Computed values

When F on Se's site in BiIn2Se4 (P4/nnc) (in the growth that favours it most) is calculated with r²SCAN+rVV10 with HSE06 band edges, the E_form at the VBM (q = +1) is -0.19 eV and the E_form at the VBM (q = -1) is 2.71 eV.

We ran r²SCAN+U+rVV10 shifted to the HSE06 gap on CsRbCo2Cl8 (P-1) and found that its theoretical absorption threshold measured from the band-gap energy is 0.04 eV, its absorption threshold for vertical transitions at α = 10 μm⁻¹ is 2.95 eV, its direct contribution to the absorption coefficient at 589 nm is 0.00 per μm and its maximum theoretical PV efficiency for a 0.5-micrometer-thick absorber (direct absorption only) is 9.3 %.

We ran HSE06 with spin–orbit coupling on Cu2HfTe3 (C2/m, no. 12) and found that its σ/τ at zero doping and T = 300 K is 0.00073 ×10¹⁸ per Ω m s, its σ/τ at zero doping and T = 600 K is 0.096 ×10¹⁸ per Ω m s and its σ/τ at zero doping and T = 900 K is 0.60 ×10¹⁸ per Ω m s.

When CsTmCoS3 (Cmcm) is calculated with r²SCAN+rVV10, the occupied S 3p band center relative to the valence band maximum is -2.53 eV.

We ran r2SCAN on Rb2Eu(CO3)2 (R-3m) and found that its per-atom electron population of the occupied C(2p) states is 1.4, its occupied C 2p band center relative to the valence band maximum is -9.77 eV, its per-atom electron population of the occupied O(2p) states is 4.7 and its occupied O 2p band center relative to the valence band maximum is -6.87 eV.

When SrAg6Sn2 (P4/mmm) is calculated with r2SCAN, the bulk elastic modulus is 68 GPa.

We ran r2SCAN on eta carbide (Fe2C) (remark: without LO-TO splitting) and found that its ω_max(Γ) is 674 cm⁻¹.

When Ba3SrRe2N6 (P-3m1, no. 164) is calculated with r2SCAN, the average QTAIM charge of Ba is 1.50 e, the average QTAIM charge of Sr is 1.57 e, the average QTAIM charge of Re is 1.36 e and the average QTAIM charge of N is -1.46 e.

When RhPBr2 (P3m1, no. 156) is calculated with r²SCAN+rVV10, the layer strain upon isolation from the bulk is 0.0 %, the bulk layer spacing d is 8.01 Å and the closest interlayer contact distance is 3.71 Å.

We ran Boltzmann equation in PET-MAD, on a structure that the potential relaxed and DFT didn't on CdS (cadmium(II) sulfide) (F-43m, no. 216) (temperature: 300) and found that its coherence fraction κC/κL at 300 K (MLIP, BTE) is 1.33 %, its fraction of the scattering of heat-carrying phonons arising from four-phonon (4ph) processes at 300 K in a Boltzmann transport calculation with a machine learning interatomic potential (MLIP) is 42.8 %, its mean free path above which phonons carry half of the heat at 300 K (Boltzmann transport, machine-learned potential) is 158.7 nm, its a-axis lattice thermal conductivity at 300 K (BTE, machine-learned potential) is 13.66 W/mK, its MLIP-BTE κl ∥ b at 300 K is 13.66 W/mK and its κL along c at 300 K (MLIP-BTE) is 13.66 W/mK. In experiments on CdS (greenockite, P63mc), the thermal conductivity is 14 W/(m K) (in the basal plane). In experiments on CdS (phase not stated), the thermal conductivity is 0.2 W/(cm K) (along c, 300 K, lattice part).

We ran PET-OMat-S+D3(BJ) (machine-learned potential) on LiTiRuSb (F-43m, no. 216) and found that its longitudinal sound speed in the polycrystalline material is 5.636 km s⁻¹, its transverse sound velocity vt of the polycrystalline aggregate is 3.058 km s⁻¹ and its Debye temperature from elastic constants is 414.2 K.

We ran r²SCAN with spin–orbit coupling on Fe6Ni5Rh (Cmmm, no. 65) and found that its net spin magnetization is 1.82 T.

When LiBa2TiO6 (Fm-3m, no. 225) is calculated with SOGGA (remark: doubtful: a missing or small moment may come from starting with too little spin, or none), the ΔEf is -2.2 eV/atom.

We ran r2SCAN on Zr2NiP2 (P63/mmc, no. 194) and found that its volume-specific absorption cross-section σ_abs/V of a small sphere in H₂O (400–700 nm) is 14 μm²/μm³ and its volume-specific absorption cross-section σ_abs/V of a small sphere in H₂O (700–1350 nm) is 4.6 μm²/μm³.

We ran r2SCAN on Sr5Ge2N6 (C2/c, no. 15) and found that its electron effective mass along [010] is 0.27 m0, its me* at 10° from the ab-plane normal is 0.32 m0 and its me* (10° from [100]) is 0.36 m0.

We ran MS-PBEl on Fe2MnPt (Fm-3m, no. 225) and found that its magnetic moment per atom is 2.4 Bohr magnetons per atom.